Computed values

trigonal BaSi2, spin-orbit: if heavy by isotropic Eliashberg theory in r2SCAN → superconducting temperature by isotropic Eliashberg theory 0.1 K [experimental value: superconducting temperature 6.8 K (EuGe2 type)]
intermetallic Pr2Ni2Cd (space group P4/mbm, #127) by isotropic Eliashberg theory in r2SCAN → superconducting temperature by isotropic Eliashberg theory 0.6 K